Calculated properties

Compound & Symmetry & Theory & Remark & Result \\
\hline
GeNa2O24P6Sb2Sr & C2/c & r2SCAN & - & cell volume (Z = 4) 1803 Å³ \\
As2Ba2CaCd2MgSb2 & Cm & PET-MAD-S 1.6 (machine-learned potential) & - & cell volume (Z = 2) 593.4 Å³ \\
Ge3MoW4 & I4/mcm & PET-MAD-S 1.6 (machine-learned potential) & - & cell volume (Z = 4) 480.7 Å³ \\
AlB3N2P2 & Pmm2 & PBEsol & - & cell volume 93.41 Å³; number of atoms in the cell 8 \\
PbTe & Cmcm & r2SCAN+rVV10 & - & cell volume (8 atoms) 271.7 Å³ \\
SrRuSi3 & I4mm & PBE & - & cell volume 183.8 Å³; number of formula units Z 2 \\
C4H6N7NaO2 & P21/c & r2SCAN+rVV10 & - & cell volume 749.6 Å³; number of formula units Z 4 \\
H3KNa2 & Immm & MACE-MPA-0 (machine-learned potential) & - & cell volume (12 atoms) 204.5 Å³; volume per atom 17.04 Å³ \\
LaTe3 & Cmcm & revPBE & it relaxed far from the starting structure & cell volume (16 atoms) 656.8 Å³ \\
BaHgSe2 & Pmc21 & BLYP & - & cell volume 558.9 Å³; number of atoms in the cell 16 \\
Br2Cl4MnRb2 & I4/mmm & r2SCAN & - & cell volume 516.0 Å³; number of formula units Z 2; volume per atom 28.67 Å³ \\
D022 Ni3V & - & r2SCAN & - & cell volume (8 atoms) 86.84 Å³ \\
fcc Ti & - & LDA & - & cell volume 64.49 Å³; number of atoms in the cell 4; volume per atom 16.12 Å³ \\
Ge4Ni2Pt & R-3m & optPBE-vdW & - & cell volume (hexagonal axes, Z = 3) 338.1 Å³; volume per atom 16.10 Å³ \\
MgYAuCu & F-43m & LDA & - & cell volume 292.1 Å³; number of formula units Z 4 \\
CMo6Te8 & R-3 & r2SCAN & - & cell volume (hexagonal axes) 1143 Å³; number of formula units Z 3 \\